First-principles data

PuUBa2O6 in I4/m, no. 87
functional: r²SCAN+U
crystal density: 8.24 g/cm^3